Crystal, Symmetry, System, Method, LDA equilibrium volume [A^3/atom], Energy of formation ΔE_f (DFT-LDA) [eV per atom], LDA max. site moment [μB]
TiNi6Zn, #123, compare: mixture, DFT (LDA), 10.69, -0.348, 0.11